DFT results

Q: What does r²SCAN give for Mg₇Al₂₂O₄₀ in C2?
A: The volume of the unit cell is 1301 Å³ and the number of atoms in the cell is 138.

Task: estimate the r²SCAN result for LiZnAlF₆ in P2.
Answer: volume of the unit cell 178.4 Å³ and number of atoms in the cell 18

Task: estimate the HSE result for Ta6O in C2/m.
Answer: cell volume V 458.2 Å³ and number of atoms in the cell 28

Q: What does r2SCAN+rVV10 give for Li₂ZnGeTeS₃ in P1?
A: The unit cell volume is 174.5 Å³ and the number of atoms in the cell is 8.

Q: What does r²SCAN give for V4MnRu3 in P4/mmm?
A: The unit cell volume (8 atoms) is 106.7 Å³.

Q: What does MACE-MPA-0 (machine-learned potential) give for HgCdSeTe in R3m?
A: The volume of the conventional unit cell (hexagonal axes) is 403.1 Å³, the number of formula units Z is 3 and the volume per atom is 33.59 Å³.

Task: estimate the PET-OMat-S (machine-learned potential) result for α-MnAs in P63/mmc.
Answer: volume of the unit cell 63.28 Å³ and number of atoms in the cell 4

Task: estimate the PET-OMat-S (machine-learned potential) result for W6Ir5Pt in Pmm2.
Answer: unit cell volume 182.9 Å³, number of atoms in the cell 12 and volume per atom 15.24 Å³